{"formula": "In4AsP3", "sg": "#38", "xc": "r²SCAN+rVV10", "elastic tensor component C44 [GPa]": 43.7, "elastic tensor component C55 [GPa]": 43.6, "elastic tensor component C66 [GPa]": 20.8}
{"formula": "ZnSc4Hf(AsO4)6", "sg": "Cm", "xc": "r²SCAN", "volume per atom [Å3/atom]": 13.3}
{"formula": "SrCa2MgF8", "sg": "#10", "xc": "r²SCAN shifted to the HSE06 gap", "n(0)": 1.46, "high-frequency dielectric constant": 2.12, "RI at 589 nm": 1.46, "optical anisotropy Δn in the long-wavelength limit": 0.007, "Δn at 589 nm": 0.007, "νd": 110}
{"formula": "tetragonal SmSF(001)/cubic KMgF3(100) heterostructure", "xc": "r²SCAN+rVV10 with HSE06 band edges", "remark": "4f levels left out", "valence band offset ΔEv (positive if lower in KMgF3) [eV]": 2.09, "conduction band offset ΔEc (positive if lower in KMgF3) [eV]": -5.67}
{"formula": "CuAu4Ga2", "sg": "#166", "xc": "r²SCAN", "principal component of the electric field gradient at the gallium site [×10²¹ V/m²]": 0.04, "EFG asymmetry (Ga)": 0.00, "magnitude of CQ(Ga) [MHz]": 0.170, "highest nuclear quadrupole resonance frequency of gallium [MHz]": 0.085}
{"formula": "NaSc2PaS6", "sg": "R3", "xc": "r²SCAN", "energy separation ΔE to the next valence band [eV]": 0.00}
{"formula": "Bi2FePd3O8", "sg": "P-1", "xc": "r²SCAN+U", "bismuth 6s density of states at the Fermi energy per eV per bismuth atom": 0.038, "bismuth 6p density of states at the Fermi energy per eV per bismuth atom": 0.023, "iron 3d density of states at the Fermi energy per eV per iron atom": 0.11, "palladium 4d density of states at the Fermi energy per eV per palladium atom": 0.43, "oxygen 2p density of states at the Fermi energy per eV per oxygen atom": 0.17}
{"formula": "cubic BaMoO3", "case": "scandium-on-molybdenum substitution (Sc_Mo), substituted fraction x = 1/8", "xc": "PBEsol", "remark": "doubtful", "substitutional energy [eV]": -4.32}